CaPSbSrZn [Cmc21], holes by HSE06 + SOC → (PF/τ)_max (300 K) 2.9 ×10¹⁰ W/(m K² s), (PF/τ)_max (600 K) 7.9 ×10¹⁰ W/(m K² s), (PF/τ)_max (900 K) 14 ×10¹⁰ W/(m K² s)
C17H18N2O [P-1] by r²SCAN+rVV10 → ΔE_hull 187 meV atom⁻¹, cohesive energy (E_coh) 4.94 eV atom⁻¹, mass density 1.33 g/cm³
PtPb2 intermetallic [I4/mcm], (310) surface by r²SCAN+rVV10 → surface energy per unit area 0.66 J/m2
Al4As3GaP2 [I-4m2], -1.5% uniaxial strain along [110] by HISS → calculated band gap 2.30 eV